First-principles data

Crystal & Space group & Method & Conventional cell volume [Å³] & Number of formula units Z & Volume per atom [Å³] \\
\hline
thortveitite-type In$_2$Ge$_2$O$_7$ & No. 12 & DFT-PBE & 296.8 & 2 & 13.49 \\